DFT results

Li4MnCr3(PO4)4 (Pm) was studied in r2SCAN+U, where its valence-band effective DOS at 300 K equals 3.4e+20 per cm³, its energy offset ΔE to the next same-spin valence band equals 0.17 eV and its energy separation between the spin-up and spin-down valence-band maxima equals 0.02 eV.
Within PBEsol, CdMnSn (P4/nmm) (remark: not the ground state) is found to have a mean atomic volume of 19.5 A^3/atom.
Within PBEsol+SOC, TaRh (Pmma) is found to have a lowest zone-centre optic mode frequency (negative when imaginary) of 46.76 cm⁻¹.
Within r2SCAN, TiMoAuAl (Pmmm) is found to have a R(450 nm) of 52 %, a R(550 nm) of 50 %, a R(633 nm) of 53 % and a R(650 nm) of 55 %.
La2Ag3Zn4Ga (P-4m2) was studied in r2SCAN, where its V_zz at the La nucleus equals 5.17 ×10²¹ V/m², its lanthanum electric field gradient (EFG) asymmetry parameter equals 0.24, its La quadrupolar coupling magnitude equals 25.8 MHz, its highest NQR transition frequency for La equals 5.49 MHz, its V_zz at the Ga nucleus equals -5.64 ×10²¹ V/m² and its gallium electric field gradient (EFG) asymmetry parameter equals 0.00.
Within r2SCAN+rVV10, LiBa2UTe5 (Cmc21) is found to have a m_h* (∥ a) of 1.0 mₑ, a hole effective mass along the c axis of 1.4 mₑ and an effective mass of holes in the b direction of 1.4 mₑ.
Within r2SCAN, HfCr6Ge5As (Pm) is found to have an incompressibility of 87 GPa.
Within r2SCAN, Sc3CoRu2Ga3 (P-62m) is found to have a 400–700 nm absorption cross section per volume of a sphere in water in the small-particle limit of 15 μm²/μm³ and a 700–1350 nm absorption cross section per volume of a sphere in water in the small-particle limit of 5.2 μm²/μm³.
HfIr6Sn (Amm2) was studied in r2SCAN, where its formation energy equals -0.44 eV per atom.
Ag5TiS4 (P-1) was studied in r2SCAN+rVV10, where its formation energy equals -0.49 eV per atom.
Within r2SCAN, ilmenite NaNbO3 is found to have a r2SCAN-BTE phonon thermal conductivity at 300 K, maximised over all directions of 6.13 W/(m·K).
AgMgInTe3 (Cm) (temperature: 300) was studied in r2SCAN, where its phonon thermal conductivity along the c axis at 300 K from r2SCAN Boltzmann transport calculations equals 1.93 W/(m·K) and its r2SCAN gain in phonon thermal conductivity at 300 K with all elements monoisotopic equals 0.82 %.
Ca2Rh3ZnAs4 (P-4m2) was studied in r2SCAN, where its V_zz at the Ca nucleus equals 0.63 ×10²¹ V/m², its calcium electric field gradient (EFG) asymmetry parameter equals 0.95, its Ca quadrupolar coupling magnitude equals 0.625 MHz, its highest NQR transition frequency for Ca equals 0.121 MHz, its V_zz at the Zn nucleus equals -0.28 ×10²¹ V/m² and its zinc electric field gradient (EFG) asymmetry parameter equals 0.00.
ordered PtZr0.5Ti0.5S2Se2 (C2/m) was studied in r2SCAN+D3(BJ), where its mean atomic volume equals 21.0 A^3/atom.
SrCu2Te2 (P-3m1) was studied in r2SCAN+rVV10, where its V_zz at the Sr nucleus equals -0.65 ×10²¹ V/m², its strontium electric field gradient (EFG) asymmetry parameter equals 0.00, its Sr quadrupolar coupling magnitude equals 4.82 MHz, its highest NQR transition frequency for Sr equals 0.804 MHz, its V_zz at the Cu nucleus equals 1.23 ×10²¹ V/m² and its copper electric field gradient (EFG) asymmetry parameter equals 0.00.
Within LDA, Zr2Al (I4/mcm) ([100] axis strained uniaxially by +1.5%) is found to have a density of states N(E) averaged over approximately E_F ± 0.2 eV of 1.191 states/eV per atom.